At the PBEsol level, CuPt<sub>3</sub>CaB (No. 191) shows a volume of the conventional unit cell of 183.6 Å³ and a number of formula units Z of 2.